[r²SCAN with HSE06 band edges] B1 Cl2 K1 O3 Zn2 (#155), O-site F (FO), at the chemical potential limit most favorable to the defect: formation energy ΔEf with the Fermi level at the center of the bandgap = 0.72 eV
[PBEsol+DMFT] Fe1 Ge1 Mn4 (#65): max. long-lived d moment (PM state) = 1.957 μB, max. instantaneous d moment = 2.347 μB
[r²SCAN] N1 Sb3 Sc5 (#193): scandium 3d occupation number per atom = 1.9, occupied Sc 3d band center relative to the Fermi level = -2.45 eV, antimony 5s occupation number per atom = 1.6, occupied Sb 5s band center relative to the Fermi level = -10.33 eV, antimony 5p occupation number per atom = 3.9, occupied Sb 5p band center relative to the Fermi level = -3.59 eV
[MS-B86bl] Sc1 Te2 (#71), +0.5% uniaxial deformation along [010]: near-Fermi-level density of states (DOS, window half-width ≈ 0.2 eV) = 0.313 states/eV per atom
[HSE06 with spin–orbit coupling] Ga1 O3 Sc1 (#194), electrons as charge carriers: S (300 K, doping 1e+18 cm⁻³) = -370 μV/K, S (300 K, doping 1e+19 cm⁻³) = -182 μV/K, S (300 K, doping 1e+20 cm⁻³) = -57 μV/K
[r²SCAN] Cs2TcF7 (C2/c): formation energy relative to the convex hull = 0.0 meV atom⁻¹, E_coh = 4.10 eV per atom, density ρ = 4.48 g/cm³
[r²SCAN] Mg2Au4ZnIn (R-3m): plasma frequency = 8.11 eV, root-mean-square Fermi velocity = 13.3 ×10⁵ m/s, figure of merit ρ0λ = 10.1 ×10⁻¹⁶ Ω m², lowest plasma frequency ωp = 7.94 eV, largest intraband plasma frequency = 8.19 eV, ρ0λ along the best axis = 9.86 ×10⁻¹⁶ Ω m²
[HSE06] InAsSb (51.1% Sb) (#216), statistically disordered mixed crystal: calculated energy gap = 0.2 eV
[r²SCAN+rVV10 with HSE06 band edges] Se1 Te1 Zn2 (#8), Zn-site Ni (NiZn), Wyckoff site 2a, x = 0.24, y = 0, z = 0.75: zero-phonon line for hole capture in charge state -1 = 1.21 eV, reorganization energy for hole capture by the q = -1 defect = 0.13 eV, PL band maximum ħω_max for radiative capture of a VBM hole in charge state -1 = 1.08 eV, luminescence band width at room temperature for capture of a hole by the defect with charge -1 = 0.19 eV
[r²SCAN] melt-quenched amorphous (Al2O3)0.321(SiO2)0.507(Y2O3)0.172 (remark: a learned potential made the glass): ΔEf = -3.219 eV per atom
[r²SCAN] Er5 In4 Pd2 (#55): V/N = 24 Å3/atom
[r²SCAN+rVV10] KTlReBr6 (P-31c): principal component of the electric field gradient at the potassium site = 1.12 ×10²¹ V/m², asymmetry parameter η of the K EFG tensor = 0.00, K quadrupolar coupling constant CQ (absolute value) = 1.63 MHz, highest K NQR frequency = 0.813 MHz, principal component of the electric field gradient at the thallium site = 4.15 ×10²¹ V/m², asymmetry parameter η of the Tl EFG tensor = 0.00
[r²SCAN] C10H10N2O7S2Zn2 (#15): band gap Eg neglecting spin-orbit coupling (r2SCAN) = 2.35 eV
[r²SCAN] Pd1 Pt8 Y3 (#160): partial DOS of Y 4d states at EF per eV and Y atom = 0.64, partial DOS of Pd 4d states at EF per eV and Pd atom = 0.33, partial DOS of Pt 5d states at EF per eV and Pt atom = 0.58
[r²SCAN] forsterite (dimagnesium silicate), temperature: 300 K: cubic force at classical thermal amplitudes (% of harmonic) = 13, four-phonon percentage of the total scattering rate of heat-carrying phonons = 4, Wigner coherence term as a percentage of total κL = 5
[r²SCAN] C1 Rh3 Tm1 (#221): B0 = 221 GPa